Calculated properties

## In2Si2O7 (C2/m), N on O's site, site 8j at 0.23 0.16 0.22
r2SCAN with HSE06 band edges results
remark: further charges may be stable
zero phonon line (hole capture at charge -1): 2.91 eV
relaxation energy (hole capture at charge -1): 1.15 eV
mean phonon energy (hole capture at charge -1): 69 meV
lower bound on the Huang Rhys factor (hole capture at charge -1): 16.6
emission peak if radiative (hole capture at charge -1): 1.76 eV

## Y2Mo3O12 (yttrium molybdate) (#32), Vac_{O}, multiplicity 4, Wyckoff letter c, fractional position 0.01, 0.37, 0.43
r2SCAN with HSE06 band edges results
remark: further charges may be stable
zero phonon line (hole capture at charge +1): 2.90 eV
relaxation energy (hole capture at charge +1): 1.25 eV
mean phonon energy (hole capture at charge +1): 67 meV
lower bound on the Huang Rhys factor (hole capture at charge +1): 18.5
classical barrier to nonradiative capture (hole capture at charge +1): 0.55 eV
emission peak if radiative (hole capture at charge +1): 1.65 eV